First-principles data

Within LDA, InAlN2 (R3m) is found to have a unit cell volume (hexagonal axes) of 151.8 Å³ and a number of formula units Z of 3.

Within r²SCAN, CoRh3Ga4 (P4/mmm) is found to have a unit cell volume of 105.0 Å³ and a number of formula units Z of 1.